PrRhGe3 in I4mm was studied in r2SCAN, where its superconducting gap Δ neglecting 4f magnetic moments equals 0.063 meV, its superconducting penetration depth λL (4f moments omitted) equals 57 nm, its coherence length ξ neglecting 4f moments equals 1500 nm, its γ (with electron-phonon mass enhancement) equals 5.3 mJ/(K² mol of formula units), its DOS at EF summed over both spin channels equals 0.32 per eV per atom and its free-carrier plasma frequency equals 4.1 eV.